| Formula | Functional | Net magnetic moment [μB/formula unit] |
|---|---|---|
| B2 AlCo | revPBE | 0.00 |